DFT results

crystal  symmetry  system  theory  remark  a-axis lattice thermal conductivity of a single 100 nm grain [W m-1 K-1]  b-axis κph within one 100 nm crystallite [W m-1 K-1]  intragranular κ_lat along the c axis (grain size 100 nm) [W m-1 K-1]
BiCoTeO6  P-31c  at 300 K  r2SCAN+U  -  6.5  6.5  4.3
strontium pyroantimonate weberite  -  at 300 K  r2SCAN  -  2.9  3.2  2.5
elemental phosphorus  P-3m1  at 300 K  r2SCAN+rVV10  -  50  50  2.6
CrV(PO4)2F2  P-1  at 600 K  r2SCAN+U  -  4.5  3.2  4.6
Ca2CrNbO6  P21/c  at 600 K  r2SCAN+U  -  3.2  3.0  3.2
orthorhombic perovskite copper(II) selenite  -  at 600 K  r2SCAN  -  2.1  3.1  1.8
CrSb2S6  C2/m  at 600 K  r2SCAN+rVV10  metallic, and in good metals electrons carry most of the heat; the lattice part leaves out scattering by electrons, so may be too high  1.6  3.9  1.3
Cu2InGaTe4  I-42m  at 300 K  r2SCAN+rVV10  -  4.5  4.5  3.3
CsCu3S2  P-3m1  at 300 K  r2SCAN+rVV10  -  1.9  1.9  1.2
MgZrNi2Sb2  I-42d  at 600 K  r2SCAN  -  3.1  3.1  2.9
K2Ni3F8  C2/m  at 300 K  r2SCAN+U  -  1.7  2.6  2.9
CuFeO(PO4)  Pnma  at 600 K  r2SCAN+U  -  1.5  2.7  2.5
NaCaLaH6  P3  at 300 K  r2SCAN  -  1.1  1.1  3.5
Ba3Zn2P4  C2/m  at 600 K  r2SCAN+rVV10  -  0.86  1.1  0.79
Ge2ON2  Cmc2_1  at 600 K  r2SCAN  -  7.7  10  11
SrLaCuGaO5  Cm  at 300 K  r2SCAN  -  2.2  1.6  2.4
Mg2Ta2VO8  C2/c  at 300 K  r2SCAN+U  -  2.7  3.8  4.6